Formula & Space group & Functional & Spectral extent of optical hyperbolicity [eV] & Mean interband ε″ (800–2500 nm) \\
\hline
ordered SrMg$_{0.5}$Zn$_{1.5}$ & Fmmm, no. 69 & DFT (r2SCAN) & 0.00 & 21 \\
CaIrGe$_{2}$Si & I4mm, no. 107 & DFT (r2SCAN) & 0.00 & 38 \\
Sc4AsTe4 & C2/m & r²SCAN+rVV10 & 0.13 & 3.5 \\
SrLaMnO$_{4}$ & I4mm, no. 107 & r²SCAN+U & 0.27 & 2.3 \\
Mg2BiN & R-3m & DFT (r2SCAN) & 1.77 & 1.5 \\
Sr$_{3}$Pd$_{4}$Zn$_{4}$ & Immm, no. 71 & DFT (r2SCAN) & 0.00 & 31 \\
Y$_{6}$Bi$_{3}$SbSe$_{2}$ & C2/m, no. 12 & r²SCAN+rVV10 & 0.00 & 3.0 \\
Y$_{6}$Au$_{5}$ & Immm, no. 71 & DFT (r2SCAN) & 0.00 & 43 \\